CaF₂ (#136) by DFT-r2SCAN => bulk modulus 71 GPa [observed: CaF2 (Fm-3m): bulk modulus = 82.71 GPa (single crystal)]
TaLi₂O₃ (#70) by DFT-r2SCAN => bulk modulus 122 GPa
GaInMg (#38) by DFT-r2SCAN => bulk modulus 50 GPa
ThCu₂Ba₂S₅ (#12) by DFT-r2SCAN => bulk modulus 53 GPa
Mn₅Na₄O₁₂ (#5) by DFT-r2SCAN => bulk modulus 92 GPa
CsInTe2 (C2/c) by r2SCAN+rVV10 => bulk modulus 19 GPa
Ga₂RhY₂ (#12) by DFT-r2SCAN => bulk modulus 88 GPa
AlGa₂BaGe (#44) by DFT-r2SCAN => bulk modulus 54 GPa
Ca₅Sb₃Cl (#193) by r2SCAN+rVV10 => bulk modulus 45 GPa
Au₄LaCa₃ (#229) by DFT-r2SCAN => bulk modulus 62 GPa
Sr₈SiBi₂Te₃ (#5) by r2SCAN+rVV10 => bulk modulus 33 GPa
InNi₉Ge₂ (#123) by DFT-r2SCAN => bulk modulus 198 GPa